Simulation summary

MACE-MPA-0+D3(BJ) (machine-learned potential) predicts that ordered Hf0.5Ti0.5SiO4 (Immm) has a unit-cell volume (24 atoms) of 229.5 Å³.

r2SCAN+rVV10 predicts that Sc8Sn4O11F10 (P1) has a unit cell volume of 414.2 Å³ and a number of formula units Z of 1.

HSEsol gives Ca4Mg3Zn8Os(CO3)16 (R-3) a volume of the unit cell (hexagonal axes) of 2350 Å³ and a number of formula units Z of 3.

DFT (r2SCAN) gives PbCH5SBr3 (Pm) a volume of the conventional unit cell (11 atoms) of 218.1 Å³ and a volume per atom of 19.83 Å³.

Stillinger-Weber (force field) predicts that Cd3ZnS2Se2 (Cm) has a unit cell volume of 399.4 Å³ and a number of formula units Z of 2.

DFT (r2SCAN) predicts that SrMgAl4 (P6/mmm) has a unit cell volume (Z = 1) of 134.3 Å³.

HSE12 predicts that AuAlSiSe4 (I-4) has a unit cell volume of 338.8 Å³ and a number of formula units Z of 2.

DFT (r2SCAN) predicts that germanium diphosphide (Cmc21) has a cell volume of 567.4 Å³ and a number of atoms in the cell of 24.

SevenNet-l3i5 (machine-learned potential) predicts that ZrTiPbO2 (Cmcm) (remark: doubtful: it relaxed to a cell whose proportions differ from the given one's by over 8%) has a conventional cell volume (20 atoms) of 326.2 Å³ and a volume per atom of 16.31 Å³.

SG4 predicts that ordered Mg0.25Hg0.75Se (C2/m) has a cell volume of 369.2 Å³ and a number of atoms in the cell of 16.

DFT (r2SCAN) gives Na3Er2IrS6 (C2/m) a conventional cell volume of 492.5 Å³ and a number of formula units Z of 2.

r2SCAN+rVV10 gives InBi2 (P-3m1) a unit cell volume of 94.17 Å³ and a number of atoms in the cell of 3.

DFT (r2SCAN) predicts that C14 HfAl2 has a conventional cell volume (12 atoms) of 205.0 Å³ and a volume per atom of 17.08 Å³.

DFT (r2SCAN) gives V2WRe (P4/mmm) a volume of the unit cell (Z = 1) of 56.36 Å³.

DFT (r2SCAN) predicts that CaTlInPbBr6 (R3) has a conventional cell volume (hexagonal axes) of 1109 Å³ and a number of atoms in the cell of 30.

rVV10 gives Sn3H12GaN (R3m) a unit cell volume (hexagonal axes, 51 atoms) of 732.8 Å³ and a volume per atom of 14.37 Å³.